[GGA-PBEsol] Mg2ZnAl (P63/mmc): volume of the unit cell = 151.4 Å³, number of formula units Z = 2, volume per atom = 18.93 Å³
[r²SCAN] Nb4Au (I4/m): volume of the unit cell = 179.1 Å³, number of formula units Z = 2